Computed values

Formula  Symmetry  Case  Functional  Result
ordered InP0.4As0.6  C2  -  SevenNet-0 (machine-learned potential)  lowest ω_opt(Γ) (< 0 if imaginary) 61.55 1/cm
ordered Cd0.5Hg0.5Se  R3m  -  r2SCAN meta-GGA  lowest ω_opt(Γ) (< 0 if imaginary) 18.71 1/cm
Ti3Zn2Cd  Cmmm  -  MACE-MPA-0 (machine-learned potential)  lowest ω_opt(Γ) (< 0 if imaginary) 116.0 1/cm
C4H5N3O2  P1  at 6 GPa  HSE06+D3(BJ)  lowest ω_opt(Γ) (< 0 if imaginary) 119.3 1/cm
Sn4SSe2Te  P4/mmm  -  SevenNet-l3i5 (machine-learned potential)  lowest ω_opt(Γ) (< 0 if imaginary) -88.12 1/cm
SrZn2GaSi  I4mm  -  PET-OMat-S (machine-learned potential)  lowest ω_opt(Γ) (< 0 if imaginary) 72.27 1/cm
Co2N  Pnnm  sheared by +3.6% between the [010] and [100] axes  GGA-PBEsol  lowest ω_opt(Γ) (< 0 if imaginary) 110.5 1/cm
SnPbGe2  Pmc21  -0.8% isotropic strain within the (001) plane  PET-OMAD-S (machine-learned potential)  lowest ω_opt(Γ) (< 0 if imaginary) 19.09 1/cm
Sc5AlN6  P2/m  -  MACE-MPA-0 (machine-learned potential)  lowest ω_opt(Γ) (< 0 if imaginary) 156.7 1/cm
ScGe2InSe5  P3m1  -  rVV10  lowest ω_opt(Γ) (< 0 if imaginary) 21.31 1/cm
Ba4PBiO  I4mm  +1.5% shear strain between [100] and [001]  GGA-PBEsol  lowest ω_opt(Γ) (< 0 if imaginary) 25.38 1/cm
Rb2KInBr4  P2/m  -  GGA-PBEsol  lowest ω_opt(Γ) (< 0 if imaginary) 28.55 1/cm; ⟨ε∞⟩ 3.196; directionally averaged long-wavelength refractive index 1.788
CaMg3H4As4  P2  -  GGA-PBEsol  lowest ω_opt(Γ) (< 0 if imaginary) 65.86 1/cm
FrLi3S2  P-3m1  -  r2SCAN meta-GGA  lowest ω_opt(Γ) (< 0 if imaginary) -37.33 1/cm; ⟨ε∞⟩ 2.778; directionally averaged long-wavelength refractive index 1.667; birefringence n∥ − n⊥ relative to the optic axis -0.047
CaAgRhH6  F-43m  +1.5% [001] uniaxial strain, lateral dimensions fixed  r2SCAN meta-GGA  lowest ω_opt(Γ) (< 0 if imaginary) -53.52 1/cm; ⟨ε∞⟩ 5.040; directionally averaged long-wavelength refractive index 2.245; birefringence n∥ − n⊥ relative to the optic axis 0.006
WRu4Al3  I4/mmm  -1.5% uniaxial strain parallel to [100]  HSE06 hybrid DFT  lowest ω_opt(Γ) (< 0 if imaginary) 144.5 1/cm
Rb2LiCrH6  P-3m1  -  GGA-PBEsol  lowest ω_opt(Γ) (< 0 if imaginary) 54.80 1/cm
Ca2LaN2  R-3m  -  HSE06+D3(BJ)  lowest ω_opt(Γ) (< 0 if imaginary) 60.65 1/cm
2H-ScCuO2  P63/mmc  -  r2SCAN meta-GGA  lowest ω_opt(Γ) (< 0 if imaginary) 49.13 1/cm; direction-averaged lattice contribution to the thermal conductivity at 300 K 24.11 W/mK; 300 K lattice thermal conductivity (LTC) transverse to the c axis 20.68 W/mK; c-axis lattice thermal conductivity at 300 K 30.96 W/mK; κl,avg (300 K, no isotope scattering) 24.73 W/mK
BaGeAs2O8  C2/m  +1% biaxial strain in the (001) plane  GGA-PBEsol  lowest ω_opt(Γ) (< 0 if imaginary) 48.52 1/cm
Sc2Se3  Immm  -  GGA-PBEsol  lowest ω_opt(Γ) (< 0 if imaginary) 70.06 1/cm; direction-averaged lattice contribution to the thermal conductivity at 300 K 6.966 W/mK; κl,avg (300 K, no isotope scattering) 7.087 W/mK
K2NbO3F  I4mm  -  GGA-PBEsol  lowest ω_opt(Γ) (< 0 if imaginary) 83.59 1/cm; ⟨ε∞⟩ 3.750; directionally averaged long-wavelength refractive index 1.937; birefringence n∥ − n⊥ relative to the optic axis -0.361
Ta5Cu  Cmmm  -  GGA-PBEsol  lowest ω_opt(Γ) (< 0 if imaginary) 85.68 1/cm
Li2ScBO4  I-4  -  SevenNet-0 (machine-learned potential)  lowest ω_opt(Γ) (< 0 if imaginary) 172.7 1/cm
ScPtCuZn  I-4m2  lattice fixed to that of ScPtPdZn  GGA-PBEsol  lowest ω_opt(Γ) (< 0 if imaginary) 101.2 1/cm
Co2MnSb  Fm-3m  lattice fixed to that of Co2MnGa  GGA-PBEsol  lowest ω_opt(Γ) (< 0 if imaginary) 243.8 1/cm
rutile MoO2  P42/mnm  -  GGA-PBEsol  lowest ω_opt(Γ) (< 0 if imaginary) 145.9 1/cm
HfNi2B2  I4/mmm  -  SevenNet-l3i5 (machine-learned potential)  lowest ω_opt(Γ) (< 0 if imaginary) 144.2 1/cm
SrAgLiGe2  I-4m2  -  GGA-PBEsol  lowest ω_opt(Γ) (< 0 if imaginary) 81.90 1/cm
Cs6Te2SeS  P3  -  HSE06 hybrid DFT  lowest ω_opt(Γ) (< 0 if imaginary) 39.00 1/cm
Rb2CsIrO6  Fm-3m  -  GGA-PBEsol  lowest ω_opt(Γ) (< 0 if imaginary) -103.9 1/cm